DFT results

We ran vdW-DF-cx on rhombohedral germanium(II) selenide and found that its total spin moment is 0.00 μB per formula unit.
When BiRuSr2O6 (space group #225) is calculated with PBEsol (remark: another spin order may be lower), the total spin moment is 2.99 μB per formula unit.
We ran HSE06 on CrMg14CaO16 (space group #47) (remark: the magnetic order is undecided) and found that its total spin moment is 4.00 μB per formula unit.
When BaSrAgSi (space group Pmmn) is calculated with PBE, the total spin moment is 0.00 μB per formula unit.
We ran PBEsol on VGe3 (space group Pm-3n) (remark: another spin order may be lower) and found that its total spin moment is 1.61 μB per formula unit.
We ran WC on MnNi (space group #123) and found that its total spin moment is 0.00 μB per formula unit.
We ran r²SCAN on LiYBr2 (space group P63/mmc) and found that its total spin moment is 0.00 μB per formula unit.
We ran HSE06 on AlFe2Sc2 (space group #71) (remark: other calculations of this phase find no net moment) and found that its total spin moment is 3.72 μB per formula unit.
When Sc4TiTa2N8 (space group C2/m) is calculated with r²SCAN, the total spin moment is 0.00 μB per formula unit.
When TiSrLi2S4 (space group #121) is calculated with r²SCAN, the total spin moment is 0.00 μB per formula unit.
When rutile chromium(IV) oxide (space group #136) is calculated with PBE, the total spin moment is 2.00 μB per formula unit.
We ran r²SCAN on GeSiH2Cl2 (space group Pmmn) and found that its total spin moment is 0.00 μB per formula unit.
We ran r²SCAN on Pt3PdFe (space group #2) (remark: another spin order may be lower) and found that its total spin moment is 4.74 μB per formula unit.
We ran r²SCAN+rVV10 on CaMg4CdN4 (space group P-3m1) and found that its total spin moment is 0.00 μB per formula unit.
We ran v2-sregTM on NiInF3 (space group #221) and found that its total spin moment is 0.00 μB per formula unit.
We ran r²SCAN+rVV10 on IrCr7 (space group #139) (remark: doubtful; another spin order may be lower) and found that its total spin moment is 3.00 μB per formula unit.
We ran r²SCAN on Cu2FeHf (space group #115) (remark: the magnetic order is undecided) and found that its total spin moment is 1.69 μB per formula unit.
When sodium iridate (space group #12) is calculated with HSEsol, the total spin moment is 1.00 μB per formula unit.
We ran r²SCAN+rVV10 on PdCo2Se6 (space group #12) and found that its total spin moment is 0.00 μB per formula unit.
We ran r²SCAN on PbSr6GeO2 (space group #155) and found that its total spin moment is 0.00 μB per formula unit.
We ran r²SCAN+rVV10 on La6RhTe2 (space group P-62m) and found that its total spin moment is 0.60 μB per formula unit.
When Ti2SiN4 (space group #115) is calculated with r²SCAN, the total spin moment is 0.00 μB per formula unit.
When V2P2O7 (space group #12) is calculated with r²SCAN+U, the total spin moment is 0.00 μB per formula unit.
We ran r²SCAN+U on CuNiF6 (space group R-3) and found that its total spin moment is 1.00 μB per formula unit.
When SnCdAg2Te2Se2 (space group #42) is calculated with r²SCAN+rVV10, the total spin moment is 0.00 μB per formula unit.
We ran r²SCAN on CuNdSi (space group #187) (remark: 4f moments left out) and found that its total spin moment is 0.29 μB per formula unit.
We ran r²SCAN on CdSi12O24 (space group #6) and found that its total spin moment is 0.00 μB per formula unit.
We ran r²SCAN on Th2GeO2 (space group I4/mmm) and found that its total spin moment is 0.00 μB per formula unit.
We ran r²SCAN on CeN (space group Fm-3m) (remark: the magnetic order is undecided) and found that its total spin moment is 0.69 μB per formula unit.
When Au2Y5Si2 (space group #64) is calculated with r²SCAN, the total spin moment is 0.00 μB per formula unit.
When Be4NiO5 (space group R3m) is calculated with r²SCAN (remark: the magnetic order is undecided), the total spin moment is 2.0 μB per formula unit.
When Co2LiKO4 (space group #166) is calculated with r²SCAN+rVV10, the total spin moment is 0.00 μB per formula unit.